DFT results

| Compound | Space group | Theory | Result |
|---|---|---|---|
| tetragonal Ga4AsBi3 | I-42m, #121 | vdW-DF3-opt2 | unit cell volume (Z = 2) 478.6 Å³; volume per atom 29.92 Å³ |
| monoclinic Ti2Se3 | P2_1/m, #11 | DFT (r2SCAN) | unit cell volume 206.1 Å³; number of formula units Z 2 |
| triclinic SeOCl2 | P-1, #2 | r2SCAN+D4 | unit cell volume 199.4 Å³; number of atoms in the cell 8 |
| monoclinic K2Na2SiO4 | C2/m, #12 | DFT (r2SCAN) | unit cell volume 243.6 Å³; number of atoms in the cell 18 |
| orthorhombic Hf2Ag3B3 | Cmcm, #63 | DFT (r2SCAN) | unit cell volume 2149 Å³; number of atoms in the cell 160; volume per atom 13.43 Å³ |
| monoclinic NiCo2S4 | C2/m, #12 | DFT (r2SCAN) | unit cell volume 203.1 Å³; number of atoms in the cell 14 |
| hcp Y | P6_3/mmc, #194 | DFT (r2SCAN) | unit cell volume 67.58 Å³; number of atoms in the cell 2; volume per atom 33.79 Å³ |
| Li2LaGaO4 | I-42m | MACE-MPA-0 (machine-learned potential) | unit cell volume (Z = 2) 190.5 Å³; volume per atom 11.91 Å³ |
| tetragonal Cu5AgSe | P4/mmm, #123 | DFT-PBEsol | unit cell volume (7 atoms) 97.29 Å³ |
| TaNiGe2 | I4/mmm | DFT-PBEsol | unit cell volume (Z = 2) 116.5 Å³ |
| trigonal HfSiC2 | P3m1, #156 | PET-OMat-S (machine-learned potential) | unit cell volume 266.4 Å³; number of formula units Z 5 |
| cubic HfTa | Pm-3m, #221 | DFT-PBE | unit cell volume 40.04 Å³; number of formula units Z 1 |
| monoclinic Ba2LaLuGa2O8 | P2_1, #4 | DFT (r2SCAN) | unit cell volume (Z = 2) 403.2 Å³ |
| hexagonal Fe3Zn4 | P6_3/m, #176 | DFT (r2SCAN) | unit cell volume (14 atoms) 179.1 Å³ |
| hexagonal YTiB4 | P6/mmm, #191 | DFT (r2SCAN) | unit cell volume (6 atoms) 60.96 Å³ |
| Zn15Sn8GeSi8As32 | P-4 | r2SCANh | unit cell volume 1503 Å³; number of atoms in the cell 64; volume per atom 23.49 Å³ |
| monoclinic TlAgCuO4 | C2/c, #15 | DFT (r2SCAN) | unit cell volume 330.4 Å³; number of atoms in the cell 28; volume per atom 11.80 Å³ |
| Bi4O4TeSe | Cmmm | PET-OMAD-S (machine-learned potential) | unit cell volume (Z = 2) 381.2 Å³; volume per atom 19.06 Å³ |
| monoclinic Y2Sc6Hf3S9 | Cm, #8 | DFT (r2SCAN) | unit cell volume 813.2 Å³; number of formula units Z 2 |
| trigonal MgZn5O6 | P31m, #157 | MACE-MPA-0 (machine-learned potential) | unit cell volume (12 atoms) 148.3 Å³ |
| tetragonal HfMo3N2 | P4mm, #99 | DFT-PBEsol | unit cell volume (Z = 1) 73.71 Å³; volume per atom 12.28 Å³ |
| trigonal NaPbAlF6 | P-31c, #163 | DFT (r2SCAN) | unit cell volume (Z = 2) 255.8 Å³ |
| tetragonal Sr2ZrTiO6 | P4mm, #99 | DFT-PBE | unit cell volume 136.8 Å³; number of atoms in the cell 10; volume per atom 13.68 Å³ |
| monoclinic W2Ti2Si3Ge | Pm, #6 | r2SCAN+SOC | unit cell volume 120.5 Å³; number of formula units Z 1 |